With r²SCAN+rVV10, we obtain for amorphous Ta77Ti16Nb7 oxide (remark: a learned potential made the glass) a vibrational contribution to the entropy at 300 K of 2.38 k_B per atom and a zero point energy E_ZP of 72.1 meV per atom.
With r²SCAN+rVV10, we obtain for glassy Si–N (45 at.% Si and 55 at.% N, density 2.805 g/cm³) (remark: a learned potential made the glass) a vibrational contribution to the entropy at 300 K of 1.26 k_B per atom and a zero point energy E_ZP of 105 meV per atom.
Calculations on glassy Ti0.39Hf0.37Zr0.24O2 with r²SCAN+rVV10 (remark: a learned potential made the glass) yield a vibrational contribution to the entropy at 300 K of 2.24 k_B per atom and a zero point energy E_ZP of 71.1 meV per atom.
With r²SCAN+rVV10, we obtain for glassy Zr0.58Hf0.27La0.15O1.925 (remark: a learned potential made the glass) a vibrational contribution to the entropy at 300 K of 2.43 k_B per atom and a zero point energy E_ZP of 65.5 meV per atom.
With r²SCAN+rVV10, we obtain for amorphous Si71P29 oxide (remark: a learned potential made the glass) a vibrational contribution to the entropy at 300 K of 1.72 k_B per atom and a zero point energy E_ZP of 106 meV per atom.
Calculations on amorphous Hf50Al28Si22 oxide with r²SCAN+rVV10 (remark: a learned potential made the glass) yield a vibrational contribution to the entropy at 300 K of 2.08 k_B per atom and a zero point energy E_ZP of 81.7 meV per atom.
Calculations on glassy Ge0.31As0.31S0.38 with r²SCAN+rVV10 (remark: a learned potential made the glass) yield a vibrational contribution to the entropy at 300 K of 4.03 k_B per atom and a zero point energy E_ZP of 35.7 meV per atom.
With r²SCAN+rVV10, we obtain for glassy Sb0.26Se0.74 a vibrational contribution to the entropy at 300 K of 5.41 k_B per atom and a zero point energy E_ZP of 22.3 meV per atom.
With r²SCAN+rVV10, we obtain for amorphous Si53Al47 oxynitride with 39% N (remark: a learned potential made the glass) a vibrational contribution to the entropy at 300 K of 1.46 k_B per atom and a zero point energy E_ZP of 101 meV per atom.
Calculations on glassy SiLaOxNy (Si:La = 66:34, O:N = 74:26) with r²SCAN+rVV10 (remark: a learned potential made the glass) yield a vibrational contribution to the entropy at 300 K of 2.04 k_B per atom and a zero point energy E_ZP of 89.0 meV per atom.
With r²SCAN+rVV10, we obtain for glassy carbon-hydrogen (80 at.% C and 20 at.% H, density 2.340 g/cm³) (remark: a learned potential made the glass) a vibrational contribution to the entropy at 300 K of 0.568 k_B per atom and a zero point energy E_ZP of 196 meV per atom.
Calculations on amorphous As17Te64Se19 with r²SCAN+rVV10 (remark: a learned potential made the glass) yield a vibrational contribution to the entropy at 300 K of 5.88 k_B per atom and a zero point energy E_ZP of 19.1 meV per atom.
Calculations on amorphous As5Se50Te45 with r²SCAN+rVV10 (remark: a learned potential made the glass) yield a vibrational contribution to the entropy at 300 K of 5.76 k_B per atom and a zero point energy E_ZP of 20.1 meV per atom.
Calculations on amorphous Hf73Si27 oxide with r²SCAN+rVV10 (remark: a learned potential made the glass) yield a vibrational contribution to the entropy at 300 K of 2.25 k_B per atom and a zero point energy E_ZP of 77.5 meV per atom.
With r²SCAN, we obtain for amorphous Ni74B20Si6 (remark: a learned potential made the glass) a vibrational contribution to the entropy at 300 K of 3.01 k_B per atom and a zero point energy E_ZP of 49.6 meV per atom.
Calculations on glassy AlHfOxNy (Al:Hf = 55:45, O:N = 54:46) with r²SCAN+rVV10 (remark: a learned potential made the glass) yield a vibrational contribution to the entropy at 300 K of 2.01 k_B per atom and a zero point energy E_ZP of 80.3 meV per atom.